Formula; Space group; Method; Result
AgCs₃Pb₄; Pmmn, #59; DFT (r2SCAN); "NN Ag–Pb separation 2.95 Å; NN Cs–Ag separation 3.72 Å"
I₄NaU; C2/m, #12; r2SCAN+rVV10; "number of electrons in occupied 6d states per U atom 1.9; number of electrons in occupied 5f states per U atom 3.3; occupied U 5f band centre relative to the VBM -0.20 eV; number of electrons in occupied 5p states per I atom 5.3; occupied I 5p band centre relative to the VBM -3.12 eV"